{"formula": "LuTaO4", "sg": "P2/c", "xc": "SevenNet-l3i5 (machine-learned potential)", "volume of the conventional unit cell [Å³]": 151.2, "number of atoms in the cell": 12}